First-principles data

rhombohedral CaBi₂O₄ in R-3m, No. 166 was studied in rev-vdW-DF2, where its conventional cell volume (hexagonal axes) equals 391.0 Å³ and its number of atoms in the cell equals 21. L21 MnRh₂Sn was studied in optPBE-vdW, where its conventional cell volume equals 251.1 Å³ and its number of atoms in the cell equals 16. Within GFN1-xTB (tight binding), monoclinic SnSiGe₂ in Cm, No. 8 is found to have a conventional cell volume of 605.0 Å³ and a number of formula units Z of 6. monoclinic CrHfCN in Cm, No. 8 was studied in PBEsol, where its conventional cell volume (Z = 2) equals 81.34 Å³. Within PBEsol, orthorhombic perovskite lanthanum scandate is found to have a conventional cell volume (Z = 4) of 261.4 Å³. Al2B2N3Sb in P3m1 was studied in PET-OMAD-S (machine-learned potential), where its conventional cell volume (8 atoms) equals 89.01 Å³. zinc-blende HgSe in F-43m was studied in vdW-DF3-opt2, where its conventional cell volume (8 atoms) equals 238.2 Å³. SbAlPAs in P3m1 was studied in MACE-MPA-0 (machine-learned potential), where its conventional cell volume (4 atoms) equals 120.5 Å³. chalcopyrite zinc silicon phosphide in I-42d, No. 122 was studied in r²SCAN, where its conventional cell volume (Z = 4) equals 301.8 Å³. tetragonal RbKCa₂As₂ in P4mm, No. 99 was studied in PET-OMat-S (machine-learned potential), where its conventional cell volume equals 209.8 Å³, its number of formula units Z equals 1 and its volume per atom equals 34.96 Å³. Within PBEsol, orthorhombic HfWTi₂O₈ in Cmmm, No. 65 is found to have a conventional cell volume (Z = 2) of 266.0 Å³ and a volume per atom of 11.08 Å³. Within rev-vdW-DF2, rhombohedral Au₂InSnSb₂ in R3m, No. 160 is found to have a conventional cell volume (hexagonal axes, Z = 3) of 477.6 Å³ and a volume per atom of 26.53 Å³.